Simulation summary

1. Cu3NbS2Te2 (space group Cmm2, #35): r2SCAN formation energy -0.54 eV per atom
2. NiIr2Pt intermetallic (space group Pmm2, #25): r2SCAN mean Bader basin volume (Ni) 9.9 Å³, mean Bader basin volume (Ir) 14.6 Å³, mean Bader basin volume (Pt) 15.5 Å³
3. V4AuZnC2 (vanadium gold zinc carbide) (space group P-6m2, #187): r2SCAN electrons per atom (filled shells, V 3d) 3.9, band centre from the Fermi level (filled shells, V 3d) -2.49 eV, electrons per atom (filled shells, Au 5d) 9.6, band centre from the Fermi level (filled shells, Au 5d) -5.09 eV, electrons per atom (filled shells, Zn 3d) 9.9, band centre from the Fermi level (filled shells, Zn 3d) -6.97 eV
4. Ti2Ru3Ni2Al3 intermetallic (space group P4mm, #99): PBEsol formation energy -0.68 eV per atom
5. Cs2MoF5 (cesium molybdenum fluoride) (space group P4/mmm, #123), +0.75% (001) biaxial strain: PBEsol (remark: not the ground state) largest spin moment on one atom 1.868 μB, energy relative to the unstrained cell 0.282 meV/atom, mean in-plane stress, positive in tension 0.264 GPa
6. zinc-blende InAs (space group F-43m): r2SCAN+rVV10 bulk over shear modulus 2.10, longitudinal sound speed 4.19 km/s, transverse sound speed 2.26 km/s, mean sound speed 2.52 km/s, Debye temperature 247 K, minimum lattice thermal conductivity 0.52 W/(m K); vs measured: longitudinal speed of sound 4.28 km/s, transverse speed of sound 2.35 km/s, Debye temperature 249 K (bulk value)
7. Pm-3m SrMg(110) on P-31m SrSb2O6(10-11): r2SCAN+rVV10 shortest distance across 1.93 Å, interface dipole -1.36 eV
8. Mg2Zr2Mn intermetallic (space group I4/mmm, #139): LAK density of states within about 0.2 eV of the Fermi level 0.656 states/eV per atom
9. InAl2CrS6 (space group C2/c): r2SCAN rms displacement at 298 K (Cr, a) 0.081 Å, rms displacement at 298 K (Cr, b) 0.077 Å, rms displacement at 298 K (Cr, c) 0.075 Å, rms displacement at 298 K (S, a) 0.101 Å, rms displacement at 298 K (S, b) 0.093 Å, rms displacement at 298 K (S, c) 0.088 Å
10. HoCuGe (holmium copper germanide) (space group P6_3mc, #186): r2SCAN mean Bader charge (Ho) 1.60 e, mean Bader charge (Cu) -0.47 e, mean Bader charge (Ge) -1.13 e
11. KLaPdO3 (potassium lanthanum palladium oxide) (space group C2/m, #12): r2SCAN bulk modulus 78 GPa
12. InO4P (space group I4_1/amd, #141): SevenNet-0+D3(BJ) (machine-learned potential) lowest optical phonon at the zone centre (negative if imaginary) 102.8 cm⁻¹
13. As2Ga3In2P3 (space group R3m, #160): MACE-MPA-0 (machine-learned potential) formation energy -0.30 eV per atom
14. a-Ta28.57O71.43, Cu substituting for Ta (Cu_Ta), averaged over sites: HSE06 (remark: this method missed its lab check; a learned potential made the glass; often inside a band) vertical level above valence band (charge -3 to -4) 5.19 eV, vertical level below conduction band (charge -3 to -4) -0.30 eV
15. TlFeS2 (thallium iron sulfide) (space group C2/m, #12): r2SCAN isochoric specific heat at 298 K 0.283 J/(g K)
16. CdCr2GeO6 (space group R3, #146), with the lattice vectors of CdCr2SnO6: mTASK magnetic moment 0.60 μB per atom